Simulation summary

r2SCAN+rVV10 run on SnTe2 [P-3m1, trigonal] finished: unit cell volume = 92.61 Å³, number of atoms in the cell = 3
DFT (r2SCAN) run on RaCm2F8 [C2/m, monoclinic] finished: volume of the unit cell (22 atoms) = 344.7 Å³
hybrid DFT (HSE06) run on CaCN2 [R-3m, rhombohedral] finished: volume of the unit cell (hexagonal axes) = 175.3 Å³, number of atoms in the cell = 12
r2SCAN+D4 run on NbS2Cl2 [C2/m] finished: unit cell volume = 440.4 Å³, number of formula units Z = 4, volume per atom = 22.02 Å³
DFT (PBEsol) run on vacancy-ordered double perovskite Cs2SnCl6 [Fm-3m, cubic] finished: cell volume V = 1110 Å³, number of formula units Z = 4
DFT (r2SCAN) run on Co7Ge2 [C2/m, monoclinic] finished: volume of the conventional unit cell (Z = 2) = 205.9 Å³
r2SCAN+U run on Zn3CoFe8O16 [P-4m2, tetragonal] finished: unit cell volume (Z = 1) = 301.8 Å³
DFT (PBE) run on alpha-Ti [P6_3/mmc, hexagonal] finished: unit-cell volume (2 atoms) = 34.70 Å³
DFT (PBEsol) run on AgAlSe2 [Pm, monoclinic] finished: cell volume V = 354.5 Å³, number of formula units Z = 4
PET-OMat-S (machine-learned potential) run on Cu2Sn3Pb [Pn-3m, cubic] finished: unit-cell volume = 281.9 Å³, number of formula units Z = 2, volume per atom = 23.49 Å³
MACE-MPA-0 (machine-learned potential) run on Cu2MnI4 [I-42m, tetragonal] finished: unit cell volume = 469.8 Å³, number of formula units Z = 2, volume per atom = 33.56 Å³
DFT (PBEsol) run on BaSrZrPbO6 [Pmmm] finished: unit cell volume (Z = 1) = 148.7 Å³
DFT (r2SCAN) run on AgMg2InS4 [Cm, monoclinic] finished: cell volume V = 377.4 Å³, number of formula units Z = 2
DFT (r2SCAN) run on Cs3LaF7 [Cm] finished: cell volume V = 550.2 Å³, number of formula units Z = 2, volume per atom = 25.01 Å³
SevenNet-l3i5+D3(BJ) (machine-learned potential) run on Ba2HfPbO6 [P4/mmm, tetragonal] finished: unit-cell volume (Z = 1) = 153.4 Å³, volume per atom = 15.34 Å³
optB88-vdW run on CaPd2Sn [C2/m, monoclinic] finished: cell volume (Z = 2) = 168.7 Å³
r2SCAN+rVV10 run on ScBN2 [Pmm2, orthorhombic] finished: volume of the unit cell (Z = 2) = 82.30 Å³
DFT (PBEsol) run on CsLuS2 [R-3m, rhombohedral] finished: unit cell volume (hexagonal axes, 12 atoms) = 320.6 Å³, volume per atom = 26.72 Å³
DFT (r2SCAN) run on LiNaNb2S6 [Pmm2, orthorhombic] finished: conventional cell volume = 255.4 Å³, number of formula units Z = 1
r2SCAN+U run on KCuHfF7 [Cmcm, orthorhombic] finished: unit-cell volume = 1056 Å³, number of atoms in the cell = 80
AM05 run on MnGa2Al6 [P-62m] finished: unit-cell volume (9 atoms) = 138.2 Å³, volume per atom = 15.35 Å³
DFT (PBE) run on cubic perovskite PbZrO3 (remark: doubtful) finished: cell volume = 73.30 Å³, number of atoms in the cell = 5
DFT (PBEsol) run on Li4SnS4 [C2, monoclinic] finished: unit cell volume (Z = 2) = 358.2 Å³
PET-MAD-S 1.6 (machine-learned potential) run on Zr2Nb3N5 [R-3m, rhombohedral] finished: unit cell volume (hexagonal axes, Z = 3) = 341.3 Å³